Calculated properties

Within PET-OMAD-S (machine-learned potential), thallium vanadium niobium oxide (Tl<sub>6</sub>VNbO<sub>8</sub>) (Amm2) is found to have a unit cell volume of 617.6 Å³, a number of formula units Z of 2 and a volume per atom of 19.30 Å³.